crystal  symmetry  functional  total magnetic moment per formula unit [μB]
La3Ta2N6  I4/mmm  r²SCAN  0.00
CoCs2F6Pd  Fm-3m, cubic  r²SCAN+rVV10  1.0
Sb2SiTi5  Cmcm, orthorhombic  r²SCAN  0.00
CoFe  Pm-3m  PBEsol+SOC  4.42
Cu5S4Te  Pc, monoclinic  r²SCAN+rVV10  0.00
Ac2La2N2Te3  C2/m, monoclinic  r²SCANh  0.00
CaIr  Pm-3m, cubic  r²SCAN  0.00
Na2O2  Fddd, orthorhombic  r²SCAN  0.00